Calculated properties

compound & space group & system & method & calculated E$_{g}$ [eV] \\
\hline
InGaAlVAs$_{4}$ & Pm & +1.6% strain applied along the [100] axis & HSE & 1.1 \\
MgPt3Si2 & C2/m & - & HSE & 0.0 \\